At the DFT-r2SCAN level, tetragonal lanthanum rhodium zinc phosphide (La2Rh4ZnP3) (P-4m2, #115) shows an EFG V_zz (La) of -1.97 ×10²¹ V/m², an asymmetry parameter η of the La EFG tensor of 0.78, an absolute value of eQV_zz/h at the lanthanum nucleus of 9.81 MHz, a highest-frequency La NQR line of 1.96 MHz, an EFG V_zz (Zn) of 1.35 ×10²¹ V/m² and an asymmetry parameter η of the Zn EFG tensor of 0.00.
At the r2SCAN+U+rVV10 level, monoclinic lead manganese bromide (PbMn5Br12) (C2/m, #12) shows an EFG V_zz (Pb) of 5.25 ×10²¹ V/m² and an asymmetry parameter η of the Pb EFG tensor of 0.01.